Calculated properties

[r2SCAN] UReB3 (P6_3/mmc): orbital-resolved DOS at EF for U 6d (eV⁻¹ per U atom) = 0.084, orbital-resolved DOS at EF for U 5f (eV⁻¹ per U atom) = 1.77, orbital-resolved DOS at EF for Re 5d (eV⁻¹ per Re atom) = 0.29, orbital-resolved DOS at EF for B 2p (eV⁻¹ per B atom) = 0.051
[r2SCAN] Sc3HfTi2N6 (C2/m): visible light transmittance of a 10 nm film = 76 %, hyperbolic window width = 0.00 eV, ⟨ε2^inter⟩ (800–2500 nm) = 5.8
[r2SCAN+rVV10] P63/mmc Ti2AlN(0001) on Pnma GdAlO3(110): minimum atom–atom distance between film and substrate = 1.96 Å, interface dipole Δ = 1.66 eV
[r2SCAN] FeAsS (P2_1/c): electronic part of the relative permittivity (εel) = 21.1, ionic permittivity = 9.37, index of refraction = 4.59, optical anisotropy Δn = 0.133, sub-bandgap reflectance = 0.412, αel = 8.86 Å³ per formula unit
[r2SCAN] YSi3 (Cmcm): 44 component of the elastic stiffness tensor in Voigt notation = 66.9 GPa, 55 component of the elastic stiffness tensor in Voigt notation = 82.9 GPa, 66 component of the elastic stiffness tensor in Voigt notation = 65.6 GPa
[r2SCAN+rVV10] Rb2Tl3InBr6 (C2/m): ΔE_hull = 38 meV/atom, cohesive energy of the solid = 2.92 eV per atom, mass density = 5.13 g/cm³, heat of formation with spin-orbit effects included = -1.182 eV per atom
[PBEsol+SOC] ZrTiSbP (P6_3mc): resistivity at 300 K with current parallel to a = 32 uOhm cm, c-axis resistivity at 300 K = 36 uOhm cm
[r2SCAN] VRh8Pt2 (P-1): orbital-resolved DOS at EF for V 3d (eV⁻¹ per V atom) = 1.21, orbital-resolved DOS at EF for Rh 4d (eV⁻¹ per Rh atom) = 1.28, orbital-resolved DOS at EF for Pt 5d (eV⁻¹ per Pt atom) = 0.80
[r2SCAN] LaCo9Ga4 (I4/mcm): site-projected magnetic moment of La = -0.14 μB, site-projected magnetic moment of Ga = -0.06 μB
[HSE06] NiRhBO5 (P-1): calculated Eg = 0.00 eV
[r2SCAN+rVV10 with HSE06 band edges] KTaO3(110)/Pb3O4(100) junction: VBO (film − the substrate) = -0.853 eV, CBO (film − the substrate) = 0.834 eV
[PBEsol+DMFT] LaRhNiSi2 (I-4m2): long-time d-shell moment in the paramagnet (maximum over sites) = 0.141 μB, largest instantaneous d-shell moment m_inst = 1.179 μB, effective mass enhancement = 1.177
[r2SCAN] KScSe2 (R-3m): calculated Eg = 1.77 eV
[r2SCAN+rVV10] Ba2Ni2Rh (R-3m): real part of the relative permittivity at 633 nm = -0.33, dielectric loss factor ε″ at 633 nm wavelength = 12
[r2SCAN+U and HSE06] NiSn(PO4)2 (P2_1/m): total (electronic + ionic) dielectric constant = 6.8
[r2SCAN0] ZrSiO4 (I4_1/amd), C substitutional on Si, doped with 12.5% carbon: calculated largest energy gap near the Fermi level = 7.341 eV, calculated HOMO-LUMO gap = 7.341 eV [experiment: undoped ZrSiO4 (body-centred tetragonal, I41/amd): band gap = 6.5 eV (approximate)]
[r2SCAN+rVV10] (10-12)-oriented Ag2Cu2Te3I2 surface (P-3m1) (remark: perhaps lowered by a distortion): surface energy per unit area = 0.14 J m-2
[r2SCAN] Zr2TiPt4Sb4 (I-42m) (remark: signs depend on the cell's orientation): lattice-mediated part of the Pockels coefficient r41 = -0.50 pm/V, lattice-mediated part of the Pockels coefficient r63 = -0.57 pm/V
[r2SCAN] CoRu5Ga6 (Immm): mass density = 10.2 g/cm³
[r2SCAN+rVV10] C6H16Cl2CuN8O2S2 (P2_1/c): enthalpy of formation = -0.28 eV per atom
[HSE06+SOC] ZrS3 (Cmcm): intrinsic electrical conductivity in the a direction divided by the relaxation time at 900 K = 5.9e-05 ×10¹⁸ per Ω m s, b-axis electrical conductivity per relaxation time σ/τ of the undoped material at 900 K = 9.8e-06 ×10¹⁸ per Ω m s, conductivity-to-relaxation-time ratio (undoped, c direction, 900 K) = 0.00023 ×10¹⁸ per Ω m s
[optB88-vdW] cubic Laves phase HfCr2: atomic volume = 14.6 A^3/atom
[r2SCAN] HfTi5 (Immm): 11 component of the elastic stiffness tensor in Voigt notation = 177 GPa, 12 component of the elastic stiffness tensor in Voigt notation = 54.2 GPa, 13 component of the elastic stiffness tensor in Voigt notation = 62.1 GPa, 22 component of the elastic stiffness tensor in Voigt notation = 248 GPa, 23 component of the elastic stiffness tensor in Voigt notation = 54.4 GPa, 33 component of the elastic stiffness tensor in Voigt notation = 177 GPa
[r2SCAN+rVV10 with HSE06 band edges] polar orthorhombic ZrO2(110)/Y2O3(110) junction: VBO (film − the substrate) = 0.37 eV, CBO (film − the substrate) = 0.19 eV